Calculated properties

r²SCAN run on CaCu5-type Fe5Th finished: net moment = 1.93 μB/atom
r²SCAN run on BeCu3GdPt [P-6m2, No. 187] finished: net moment = 0.00 μB/atom
r2SCAN+rVV10 run on Sb2Te2ThY [P4mm, No. 99] finished: net moment = 0.00 μB/atom
r²SCAN run on Cu2RbSi [R-3m, No. 166] finished: net moment = 0.00 μB/atom
r²SCAN run on Al2B2CaO7 [R-3c, No. 167] finished: net moment = 0.00 μB/atom
PBEsol run on ErNbO4 [Cmmm] finished: net moment = 0.50 μB/atom
r²SCAN run on Ce2MgNi2 [P4/mbm, No. 127] (remark: the magnetic order is undecided) finished: net moment = 0.23 μB/atom
r²SCAN run on BeO2Pb [C222_1, No. 20] finished: net moment = 0.00 μB/atom
PBEsol run on Cr2H6Y [Pmma, No. 51] finished: net moment = 0.00 μB/atom
r²SCAN run on LiMnAs [P4222] finished: net moment = 0.00 μB/atom
HSE06+D3 run on Nb2WO6(SeO4)2 [C2] finished: net moment = 0.00 μB/atom
HSE06 run on GaO4Sb [Pmn2_1, No. 31] finished: net moment = 0.00 μB/atom